HgGa4As4Se (R3m), Tm on Hg's site, in the growth that favours it most
functional: r²SCAN+rVV10 with HSE06 band edges
formation energy E_f of the defect with charge +1 for a Fermi level at the top of the valence band: 0.97 eV
formation energy E_f of the defect with charge 0 for a Fermi level at the top of the valence band: 1.95 eV

BaMg₃TiN₄ (Cm, monoclinic), missing Ti atom, optimal growth conditions for forming the defect
functional: r²SCAN with HSE06 band edges
remark: further charges may be stable
formation energy E_f of the defect with charge -4 for a Fermi level at the top of the valence band: 12.44 eV

Zn₂TeSe (I4̄2d, tetragonal), F at the Se position, optimal growth conditions for forming the defect
functional: r²SCAN+rVV10 with HSE06 band edges
formation energy E_f of the defect with charge +1 for a Fermi level at the top of the valence band: 0.34 eV
formation energy E_f of the defect with charge 0 for a Fermi level at the top of the valence band: 2.13 eV
formation energy E_f of the defect with charge -1 for a Fermi level at the top of the valence band: 3.13 eV

CsLiHgS₂ (Cmme, orthorhombic), Ba at the Cs position, optimal growth conditions for forming the defect
functional: r²SCAN+rVV10 with HSE06 band edges
formation energy E_f of the defect with charge +1 for a Fermi level at the top of the valence band: -0.65 eV
formation energy E_f of the defect with charge -1 for a Fermi level at the top of the valence band: 4.55 eV

beta-gallium sesquiselenide (Cc, monoclinic), native Se interstitial, optimal growth conditions for forming the defect
functional: r²SCAN with HSE06 band edges
remark: further charges may be stable
formation energy E_f of the defect with charge +2 for a Fermi level at the top of the valence band: 0.81 eV
formation energy E_f of the defect with charge +1 for a Fermi level at the top of the valence band: 1.25 eV
formation energy E_f of the defect with charge 0 for a Fermi level at the top of the valence band: 1.78 eV
formation energy E_f of the defect with charge -2 for a Fermi level at the top of the valence band: 5.76 eV

wurtz-stannite Ag₂CdSiS₄, N at the S position, lattice site 2a (0 0.39 0.87), growth environment most favourable for its incorporation
functional: r²SCAN with HSE06 band edges
formation energy E_f of the defect with charge +1 for a Fermi level at the top of the valence band: 3.33 eV
formation energy E_f of the defect with charge 0 for a Fermi level at the top of the valence band: 2.87 eV
formation energy E_f of the defect with charge -1 for a Fermi level at the top of the valence band: 3.59 eV

GeS₂ (germanium disulphide) (I4̄2d, tetragonal), interstitial H atom, optimal growth conditions for forming the defect
functional: r²SCAN with HSE06 band edges
formation energy E_f of the defect with charge +1 for a Fermi level at the top of the valence band: -0.46 eV
formation energy E_f of the defect with charge 0 for a Fermi level at the top of the valence band: 2.01 eV
formation energy E_f of the defect with charge -1 for a Fermi level at the top of the valence band: 4.01 eV

KBi₂CuS₄ (Cmc2₁, orthorhombic), F at the S position, lattice site 4a (0 0.43 0.01), growth environment most favourable for its incorporation
functional: r²SCAN with HSE06 band edges
formation energy E_f of the defect with charge +1 for a Fermi level at the top of the valence band: -0.12 eV
formation energy E_f of the defect with charge -1 for a Fermi level at the top of the valence band: 2.59 eV
formation energy E_f of the defect with charge -2 for a Fermi level at the top of the valence band: 3.94 eV
formation energy E_f of the defect with charge -3 for a Fermi level at the top of the valence band: 5.10 eV

Al₂GeSe (I4̄2d, tetragonal), Ge-on-Al antisite, optimal growth conditions for forming the defect
functional: r²SCAN with HSE06 band edges
formation energy E_f of the defect with charge +1 for a Fermi level at the top of the valence band: 0.32 eV
formation energy E_f of the defect with charge -1 for a Fermi level at the top of the valence band: 3.18 eV

YAl₇N₈ (Cm, monoclinic), N-on-Al antisite, 4b lattice site, (x, y, z) = (0.25, 0.26, 0.51), growth limit where this defect forms most easily
functional: r²SCAN with HSE06 band edges
remark: further charges may be stable
formation energy E_f of the defect with charge +2 for a Fermi level at the top of the valence band: 4.37 eV
formation energy E_f of the defect with charge +1 for a Fermi level at the top of the valence band: 5.62 eV
formation energy E_f of the defect with charge 0 for a Fermi level at the top of the valence band: 6.70 eV
formation energy E_f of the defect with charge -1 for a Fermi level at the top of the valence band: 9.17 eV
formation energy E_f of the defect with charge -2 for a Fermi level at the top of the valence band: 13.09 eV
formation energy E_f of the defect with charge -3 for a Fermi level at the top of the valence band: 17.01 eV

Ca₂Al₂Sn₂O₉ (Pbcn, orthorhombic), F at the O position, Wyckoff 4c, x = 0, y = 0.47, z = 0.25, in the chemical potential limit that most favors the defect
functional: r²SCAN with HSE06 band edges
remark: further charges may be stable
formation energy E_f of the defect with charge +1 for a Fermi level at the top of the valence band: -2.43 eV
formation energy E_f of the defect with charge -1 for a Fermi level at the top of the valence band: 6.61 eV

stannite CZGeSe (I4̄2m, tetragonal), Cr at the Zn position, optimal growth conditions for forming the defect
functional: r²SCAN with HSE06 band edges
formation energy E_f of the defect with charge 0 for a Fermi level at the top of the valence band: 0.91 eV
formation energy E_f of the defect with charge -1 for a Fermi level at the top of the valence band: 1.89 eV

LiInMo₃O₈ (P3m1, trigonal), Mg at the Li position, optimal growth conditions for forming the defect
functional: r²SCAN with HSE06 band edges
remark: further charges may be stable
formation energy E_f of the defect with charge +1 for a Fermi level at the top of the valence band: -1.19 eV

KGeH₃ (germylpotassium) (P2₁/m, monoclinic), As at the Ge position, host decomposition products as atomic reservoirs
functional: r²SCAN with HSE06 band edges
formation energy E_f of the defect with charge +1 for a Fermi level at the top of the valence band: -0.37 eV
formation energy E_f of the defect with charge 0 for a Fermi level at the top of the valence band: 1.76 eV
formation energy E_f of the defect with charge -1 for a Fermi level at the top of the valence band: 3.52 eV

CaCu₂S₂ (P3̄m1, trigonal), missing Cu atom, optimal growth conditions for forming the defect
functional: r²SCAN with HSE06 band edges
formation energy E_f of the defect with charge 0 for a Fermi level at the top of the valence band: 0.80 eV
formation energy E_f of the defect with charge -1 for a Fermi level at the top of the valence band: 0.87 eV

Ca₄GeN₄ (P2₁/c, monoclinic), C at the N position, Wyck. 4e, frac. coords 0.4 0.52 0.61, defect's lowest-energy growth limit
functional: r²SCAN with HSE06 band edges
remark: further charges may be stable
formation energy E_f of the defect with charge +1 for a Fermi level at the top of the valence band: 1.48 eV
formation energy E_f of the defect with charge 0 for a Fermi level at the top of the valence band: 3.24 eV
formation energy E_f of the defect with charge -1 for a Fermi level at the top of the valence band: 4.89 eV